DFT results

1. K₂LiBS₃ (space group #5): r2SCAN zz component of the Li electric-field-gradient tensor in its principal axis system 0.083 ×10²¹ V/m², asymmetry parameter η of the Li EFG tensor 0.39, Li quadrupolar coupling constant C_Q (absolute value) 0.080 MHz, highest ν_NQR(Li) 0.041 MHz, zz component of the B electric-field-gradient tensor in its principal axis system 2.35 ×10²¹ V/m², asymmetry parameter η of the B EFG tensor 0.14
2. YNiZn₄ intermetallic (space group #51): r2SCAN zz component of the Y electric-field-gradient tensor in its principal axis system 3.58 ×10²¹ V/m², asymmetry parameter η of the Y EFG tensor 0.48, zz component of the Ni electric-field-gradient tensor in its principal axis system 2.25 ×10²¹ V/m², asymmetry parameter η of the Ni EFG tensor 0.02, Ni quadrupolar coupling constant C_Q (absolute value) 8.82 MHz, highest ν_NQR(Ni) 4.41 MHz
3. Fe₂CoAl intermetallic (space group #71): r2SCAN zz component of the Fe electric-field-gradient tensor in its principal axis system 3.76 ×10²¹ V/m², asymmetry parameter η of the Fe EFG tensor 0.26, zz component of the Co electric-field-gradient tensor in its principal axis system 1.53 ×10²¹ V/m², asymmetry parameter η of the Co EFG tensor 0.05, Co quadrupolar coupling constant C_Q (absolute value) 15.5 MHz, highest ν_NQR(Co) 3.32 MHz
4. CaYCuTe₂Se (space group #63): r2SCAN+rVV10 zz component of the Se electric-field-gradient tensor in its principal axis system 9.49 ×10²¹ V/m², asymmetry parameter η of the Se EFG tensor 0.87
5. thorium triselenide (ThSe₃) (space group #11): r2SCAN+rVV10 zz component of the Th electric-field-gradient tensor in its principal axis system 12.2 ×10²¹ V/m², asymmetry parameter η of the Th EFG tensor 0.42, Th quadrupolar coupling constant C_Q (absolute value) 920 MHz, highest ν_NQR(Th) 267 MHz
6. Ca₂AgAu₄Sn₃ intermetallic (space group #115): r2SCAN zz component of the Ca electric-field-gradient tensor in its principal axis system 0.58 ×10²¹ V/m², asymmetry parameter η of the Ca EFG tensor 0.33, Ca quadrupolar coupling constant C_Q (absolute value) 0.571 MHz, highest ν_NQR(Ca) 0.121 MHz, zz component of the Ag electric-field-gradient tensor in its principal axis system 5.15 ×10²¹ V/m², asymmetry parameter η of the Ag EFG tensor 0.00
7. Nb₂PdSe₂S₄ (space group #12): r2SCAN+rVV10 zz component of the Nb electric-field-gradient tensor in its principal axis system 5.24 ×10²¹ V/m², asymmetry parameter η of the Nb EFG tensor 0.80, Nb quadrupolar coupling constant C_Q (absolute value) 40.6 MHz, highest ν_NQR(Nb) 6.40 MHz, zz component of the Se electric-field-gradient tensor in its principal axis system -4.49 ×10²¹ V/m², asymmetry parameter η of the Se EFG tensor 0.60
8. YMg₂Ni intermetallic (space group #63): r2SCAN zz component of the Ni electric-field-gradient tensor in its principal axis system 2.85 ×10²¹ V/m², asymmetry parameter η of the Ni EFG tensor 0.73, Ni quadrupolar coupling constant C_Q (absolute value) 11.2 MHz, highest ν_NQR(Ni) 6.06 MHz